Simulation summary

[AMSET without the carriers' screening of phonons (r²SCAN's bands fitted to HSE06's, with spin-orbit coupling)] Al2Te5 (I4/m), temperature: 300, bands: hse06, carriers: electrons, doping: 19: Seebeck coefficient with 10¹⁹ electrons per cm³ at 300 K by AMSET = -220 μV/K, peak power factor with electrons at 300 K by AMSET = 5.1 μW/(cm K²), peak power factor with electrons at 300 K by AMSET along the best axis = 5.2 μW/(cm K²), ratio of the best axis's peak power factor with electrons at 300 K by AMSET to the worst axis's at that doping = 1.1, peak figure of merit with electrons at 300 K for an assumed lattice = 0.12